We ran r²SCAN+rVV10 on SrLaGaS4 [P21/m] and found that its conventional cell volume is 340.2 Å³ and its number of atoms in the cell is 14.
When Ge [C2/m] is calculated with MACE-MPA-0 (machine-learned potential), the conventional cell volume (16 atoms) is 394.5 Å³.
When CaMg4Y [F-43m] is calculated with PBE+U, the conventional cell volume (Z = 4) is 648.0 Å³ and the volume per atom is 27.00 Å³.
We ran r²SCAN+U on FeIn2AlO6 [P-6m2] and found that its conventional cell volume is 113.5 Å³, its number of atoms in the cell is 10 and its volume per atom is 11.35 Å³.
When In4TeSeS2 [P3m1] is calculated with PBE+D3(BJ), the conventional cell volume is 463.4 Å³, the number of formula units Z is 2 and the volume per atom is 28.96 Å³.
We ran GGA-PBEsol on CsRbCu2SbP [P-3m1] and found that its conventional cell volume (12 atoms) is 339.5 Å³.
We ran GGA-PBEsol on MoNiGe [Imma] and found that its conventional cell volume is 154.3 Å³ and its number of atoms in the cell is 12.
We ran MACE-MPA-0 (machine-learned potential) on ordered Zr0.25Ti0.75O2 [Pm] (remark: doubtful) and found that its conventional cell volume is 220.8 Å³, its number of atoms in the cell is 12 and its volume per atom is 18.40 Å³.
We ran r²SCAN on Zn3IrAu2 [P4/mmm] and found that its conventional cell volume (6 atoms) is 89.49 Å³.
When Ruddlesden-Popper Ba2SnO4 is calculated with rigid-ion Morse (force field), the conventional cell volume (14 atoms) is 229.1 Å³.
When InN [P63/mmc] is calculated with PET-OMat-S (machine-learned potential), the conventional cell volume (Z = 2) is 53.88 Å³.
We ran r²SCAN on SrAgPoF [P4/nmm] and found that its conventional cell volume (Z = 2) is 191.8 Å³ and its volume per atom is 23.98 Å³.
When La3Ge4 [Immm] is calculated with r²SCAN, the conventional cell volume is 359.4 Å³ and the number of formula units Z is 2.
We ran PET-MAD-S 1.6 (machine-learned potential) on RbIr2As2 [I4/mmm] and found that its conventional cell volume is 227.4 Å³, its number of formula units Z is 2 and its volume per atom is 22.74 Å³.
We ran SOGGA on BeZn4Se5 [I-4m2] and found that its conventional cell volume (20 atoms) is 420.7 Å³.
We ran GGA-PBEsol on ThCoPb [P-62m] and found that its conventional cell volume is 191.4 Å³ and its number of atoms in the cell is 9.